Computed values

When interstitial P in Zr3GeN2 [P63/mmc] is calculated with r2SCAN (remark: with the framework broken), the interstitial phosphorus binding energy is -0.80 eV.